Simulation summary

At the DFT-PBE level, ordered Si0.5Ge0.5 (R-3m, rhombohedral) shows a unit-cell volume (hexagonal axes) of 264.0 Å³, a number of atoms in the cell of 12 and a volume per atom of 22.00 Å³. According to PET-MAD-S 1.6 (machine-learned potential), NiSi2P3 (Imm2, orthorhombic) has a unit-cell volume (12 atoms) of 206.3 Å³.